Calculated properties

- TlHgAuTe2 in Pnma, temperature: 600: PET-OMat, anharmonic (SCPH), on a structure that the potential relaxed and DFT didn't lattice anharmonicity σ at 600 K (SCPH with a machine-learned force field, zero-point effects omitted) 0.64